First-principles data

At the r2SCAN level, BaTb2PdO5 (P4/mbm) shows a m_h (∥ ab) of 3.6 m₀ and a c-axis hole effective mass of 2.6 m₀.

According to r2SCAN+rVV10, K2CdCl4 (Pbam) has a b-axis hole effective mass of 1.8 m₀, a m_h* along a of 4.6 m₀ and a c-axis hole effective mass of 5.2 m₀.

According to r2SCAN+rVV10, C10H15N3O4 (Pc) has an effective hole mass along a direction 4° from the a axis of 2.6 m₀ and a hole effective mass m_h* at 4° from the (001) normal of 3.9 m₀.

According to r2SCAN+rVV10, potassium indium tin chloride (K2InSn2Cl7) (Imm2, #44) has a m_h* along a of 0.23 m₀ and a c-axis hole effective mass of 0.91 m₀.

According to r2SCAN, CuP4O11 (P-1, #2) has a m_h* (3° from b) of 21 m₀.

According to r2SCAN+U, neptunium molybdenum oxide (NpMo2O6) (P42/mnm, #136) has a m_h (∥ ab) of 1.4 m₀ and a c-axis hole effective mass of 2.1 m₀.

According to r2SCAN+U, lithium nickel tin oxide (Li2NiSn3O8) (R-3m, #166) has a m_h (∥ ab) of 12 m₀.

According to r2SCAN, zinc beryllium fluoride (ZnBeF4) (I-4, #82) has a m_h (∥ ab) of 18 m₀ and a c-axis hole effective mass of 16 m₀.

At the r2SCAN level, LiBaAlAs2 (C2/m) shows a b-axis hole effective mass of 0.25 m₀, a hole effective mass m_h* at 16° from the (001) normal of 0.89 m₀ and an effective hole mass along a direction 16° from the a axis of 2.3 m₀.

According to r2SCAN+rVV10, CeCl2F2 (Cmmm, #65) has a c-axis hole effective mass of 1.1 m₀, a m_h* along a of 2.3 m₀ and a b-axis hole effective mass of 3.8 m₀.

According to r2SCAN+U, FeSeO4 (Cmcm, #63) has a m_h* along a of 3.9 m₀.

At the r2SCAN+rVV10 level, Rb3NaAu2Bi2 intermetallic (Pm, #6) shows an effective hole mass 2° away from the [101] direction of 1.2 m₀, a b-axis hole effective mass of 1.6 m₀ and an effective hole mass 9° away from the [10−1] direction of 3.0 m₀.